SrCu3In3 [Pmmn] by r2SCAN -> density of states at the Fermi energy 0.31 per eV per atom
In5Sn [R32] by r2SCAN -> density of states at the Fermi energy 0.47 per eV per atom
CaMg3In4 [P4/mmm] by r2SCAN -> density of states at the Fermi energy 0.35 per eV per atom
NiGa2 [Fm-3m] by r2SCAN -> density of states at the Fermi energy 0.39 per eV per atom
HfGa3 [I4/mmm] by r2SCAN -> density of states at the Fermi energy 0.23 per eV per atom
BaLaAu10 [Pmmm] by r2SCAN -> density of states at the Fermi energy 0.46 per eV per atom
Sr2RhPt3Bi4 [P-4m2] by r²SCAN+rVV10 -> density of states at the Fermi energy 0.58 per eV per atom
Y4Sb3Te [Pmmm] by r²SCAN+rVV10 -> density of states at the Fermi energy 0.25 per eV per atom
YVPd6 [P4/mmm] by r2SCAN -> density of states at the Fermi energy 0.43 per eV per atom
Ba2MgIn2Bi4 [C2/m] by r²SCAN+rVV10 -> density of states at the Fermi energy 0.24 per eV per atom
Ba2RhZn6 [P-3m1] by r2SCAN -> density of states at the Fermi energy 0.49 per eV per atom
Zr2Ti3Ni4 [P21/c] by r2SCAN -> density of states at the Fermi energy 0.89 per eV per atom
NbO2 [C2] by r2SCAN -> density of states at the Fermi energy 0.12 per eV per atom
Y8BSe3S4 [R-3m] by r2SCAN -> density of states at the Fermi energy 0.27 per eV per atom
YRu4Sb12 [Im-3] by r2SCAN -> density of states at the Fermi energy 0.56 per eV per atom
SrZn2Bi2 [P-3m1] by r²SCAN+rVV10 -> density of states at the Fermi energy 0.052 per eV per atom
La3YMg4 [P4/mmm] by r2SCAN -> density of states at the Fermi energy 0.85 per eV per atom
La6CO2N2 [C2/m] by r2SCAN -> density of states at the Fermi energy 0.38 per eV per atom
K3Pu3SnS8 [R-3m] by r²SCAN+rVV10 -> density of states at the Fermi energy 0.44 per eV per atom
Zr3Rh4Sn [Pm] by r2SCAN -> density of states at the Fermi energy 0.52 per eV per atom
IrPdZnIn [Pmmm] by r2SCAN -> density of states at the Fermi energy 0.26 per eV per atom
La2Sc3Ge4 [P2_1/c] by r2SCAN -> density of states at the Fermi energy 0.61 per eV per atom
ScIrZn [P-62m] by r2SCAN -> density of states at the Fermi energy 0.60 per eV per atom
Dy2Mo3Si4 [P2_1/c] by r2SCAN -> density of states at the Fermi energy 0.33 per eV per atom